Simulation summary

Task: estimate the HSE06 hybrid DFT result for the (N_O–Cl_O) defect complex in zinc oxide (remark: the host may rearrange around N_O(+3)).
Answer: E_bind (EF at the VBM, > 0 is attractive) -1.32 eV

Task: estimate the r2SCAN meta-GGA result for TaFeGa in Imma.
Answer: G-modulus 120 GPa, E-modulus 297 GPa, Poisson ratio (ν) 0.24, mass per unit volume 12 g/cc, bulk modulus (K) 189 GPa and elastic anisotropy (universal index) 0.06

Task: estimate the DFT-LDA result for Ge2Cu3ZnO6 in P4mm (on the lattice of Ge2Sn3ZnO6) (remark: doubtful).
Answer: net spin moment 0.0 Bohr magnetons per atom

Q: What does r2SCAN meta-GGA give for SmRhBi in Pnma?
A: The elastic constant C44 is 34.3 GPa, the elastic constant C55 is 39.4 GPa and the elastic constant C66 is 31.6 GPa.

Task: estimate the r2SCANh result for delafossite CuGaO2 in R-3m.
Answer: high-frequency dielectric constant ε∞ 5.02, lowest optical phonon frequency ω_opt(Γ) 133 cm-1 and max. Gamma-point phonon frequency (incl. LO/TO splitting) 772 cm-1

Q: What does r2SCAN meta-GGA give for Ni9AlGe2 in P4/mmm?
A: The hyperbolic bandwidth is 0.00 eV and the interband ε2 averaged over 800–2500 nm is 63.

Q: What does GGA-PBEsol give for Cs2ThBr2I4 in C2/m?
A: The average volume per atom is 44 Å³/atom.

Task: estimate the PET-OMat-S (machine-learned potential) result for ZrTaW2Ge2 in P4mm.
Answer: frequency of the lowest Γ-point optical mode (negative values denote imaginary frequencies) 76.43 cm-1

Q: What does r2SCAN meta-GGA give for NbPd2Pt2 in C2/m?
A: The bulk elastic modulus is 235 GPa.

Task: estimate the SevenNet-0 (machine-learned potential) result for HfMoO5 in Amm2 (at 2 GPa).
Answer: average volume per atom 14 Å³/atom

Q: What does GGA-PBEsol give for beta-NaC2N3?
A: The electron effective mass m* is 1.40 m_0.

Task: estimate the r2SCAN meta-GGA result for HfZrON2 in I4mm.
Answer: electron effective mass m* 0.39 m_0

Q: What does BEEF-vdW give for SrCaFePbO6 in F-43m?
A: The reflectivity at 589 nm is 45.56 %, the optical constant n at 589 nm is 2.143, the k (589 nm) is 2.422, the optical constant n at 193 nm is 1.495 and the k (193 nm) is 1.211.

Q: What does DFT-LDA give for RbLiWO4 in I-4?
A: The calculated min. direct gap is 5.085 eV.

Q: What does r2SCAN with HSE06 band edges give for the point defect Si_Ga in GaAl3N4 in Cm (in the growth that favours it most)?
A: The defect formation energy at mid-gap is -0.32 eV.

Task: estimate the HSE06 hybrid DFT result for the point defect v_As in aluminum arsenide.
Answer: metastable E(−1/0) - E_VBM 1.21 eV and metastable E_CBM - E(−1/0) 0.88 eV